DFT results

When AgY$_2$Li (P4/mmm) is calculated with PET-MAD-S 1.6 (machine-learned potential), the unit cell volume is 98.22 Å³, the number of atoms in the cell is 4 and the volume per atom is 24.56 Å³.

We ran SevenNet-l3i5 (machine-learned potential) on titanium orthosilicate (Pmma) and found that its unit cell volume is 250.3 Å³ and its number of atoms in the cell is 12.

When ZrSrN$_2$ (P4/nmm) is calculated with r²SCAN, the unit cell volume is 136.2 Å³, the number of formula units Z is 2 and the volume per atom is 17.02 Å³.

We ran PET-MAD-S 1.6 (machine-learned potential) on Zn$_4$AuCdMg$_2$ (Pm) and found that its cell volume V is 143.0 Å³ and its number of formula units Z is 1.

We ran r²SCAN on VO2F (P1) and found that its unit cell volume is 193.4 Å³ and its number of formula units Z is 4.

We ran GGA-PBEsol on Rb2CsIrCl6 (I4/m) and found that its cell volume (Z = 2) is 628.0 Å³ and its volume per atom is 31.40 Å³.

When B2 NiMn (Pm-3m) is calculated with r²SCAN, the unit cell volume is 24.90 Å³ and the number of formula units Z is 1.

When GaTa$_3$ (Pm-3n) is calculated with MS-B86bl, the unit cell volume (Z = 2) is 136.1 Å³.

We ran LDA on fluorite-type PtSn2 (Fm-3m) and found that its unit cell volume is 267.1 Å³ and its number of atoms in the cell is 12.

We ran r²SCAN on Zr9Mo4Fe (P63/mmc) and found that its unit-cell volume (Z = 2) is 564.2 Å³.

We ran r2SCAN+rVV10 on Cs4LiCa3Br12 (Im-3m) and found that its unit cell volume (Z = 2) is 1396 Å³.

When MnZn (Pm-3m) is calculated with PET-OMat-S (machine-learned potential), the unit cell volume is 27.22 Å³ and the number of formula units Z is 1.

When C15 Pt$_2$Ca (Fd-3m) is calculated with revPBE, the cell volume is 467.8 Å³ and the number of atoms in the cell is 24.

When Al$_8$P$_7$As (R3) is calculated with MACE-MPA-0 (machine-learned potential), the volume of the unit cell (hexagonal axes) is 939.4 Å³, the number of formula units Z is 3 and the volume per atom is 19.57 Å³.

We ran PET-OMat-S (machine-learned potential) on C15 Zn$_2$Hf (Fd-3m) and found that its conventional cell volume is 396.6 Å³ and its number of atoms in the cell is 24.

We ran GGA-PBE on KPt2 (Fd-3m) and found that its unit cell volume is 479.5 Å³ and its number of formula units Z is 8.

We ran r²SCAN on CaNaSb (F-43m) and found that its unit cell volume is 399.7 Å³ and its number of atoms in the cell is 12.

We ran GGA-PBEsol on CdMgB$_2$C$_2$ (Pmm2) and found that its unit-cell volume is 67.48 Å³, its number of formula units Z is 1 and its volume per atom is 11.25 Å³.

When wurtzite aluminium antimonide (P6$_3$mc) is calculated with GGA-PBE, the unit-cell volume (4 atoms) is 120.2 Å³.

We ran rev-vdW-DF2 on Mn$_2$Nb Laves phase and found that its unit cell volume (Z = 4) is 155.6 Å³.

We ran PET-OMAD-S (machine-learned potential) on Al$_6$Co$_4$NbTa (I4/mmm) and found that its volume of the conventional unit cell is 309.9 Å³ and its number of formula units Z is 2.

When Cd$_8$Hg$_{15}$Mg$_8$BaS$_{32}$ (I-4) is calculated with HSEsol, the unit cell volume is 3146 Å³ and the number of formula units Z is 2.

We ran r²SCAN on AlIn$_2$N$_2$ (Cmc2$_1$) and found that its unit cell volume is 2477 Å³ and its number of formula units Z is 32.

We ran r²SCAN on Ti3AuCN (P-3m1) and found that its unit cell volume is 148.2 Å³ and its number of atoms in the cell is 12.

When LuBi16Mg7O48 (Fmmm) is calculated with r2SCANh, the unit cell volume is 3675 Å³ and the number of formula units Z is 4.

When CSi3 (P3m1) is calculated with GGA-PBEsol, the conventional cell volume (4 atoms) is 57.91 Å³.

When dirubidium carbonate (P6$_3$/mcm) is calculated with MACE-MPA-0 (machine-learned potential), the unit cell volume is 215.3 Å³, the number of formula units Z is 2 and the volume per atom is 17.95 Å³.

When MgAl2SiO6 (P-1) is calculated with r²SCAN, the unit cell volume (20 atoms) is 193.0 Å³ and the volume per atom is 9.650 Å³.

When CoIrSc$_2$O$_6$ (P4mm) is calculated with rev-vdW-DF2, the volume of the conventional unit cell is 115.6 Å³ and the number of atoms in the cell is 10.

When Zr2Sn2SSe7 (Cm) is calculated with PBE+D3(BJ), the unit cell volume is 596.2 Å³ and the number of formula units Z is 2.

When gallium(III) nitride is calculated with Tersoff (force field), the unit-cell volume is 45.52 Å³, the number of atoms in the cell is 4 and the volume per atom is 11.38 Å³.

When ZrHf$_2$InRb$_3$CsSbO$_{12}$ (P1) is calculated with GGA-PBEsol, the unit cell volume (21 atoms) is 358.7 Å³.